Calculated properties

We ran r2SCAN+rVV10 on strontium phosphide (Sr$_8$P$_5$) (C2/m) and found that its volume is 37.5 Å³/atom. When zirconium niobium boride (Zr$_2$NbB$_4$) (Immm) is calculated with PET-OMat-S (machine-learned potential), the volume is 11.6 Å³/atom. We ran r2SCAN on V2AlC MAX phase (P63/mmc) (-1.5% biaxial strain in the (11-20) plane, other dimensions held) (remark: without LO-TO splitting) and found that its highest zone-center phonon frequency is 727 cm-1. When cerium osmium silicide (CeOsSi) (P4/nmm) is calculated with r2SCAN, the sizes of spin moments (with spin-orbit coupling, Ce) is 0.78 μB.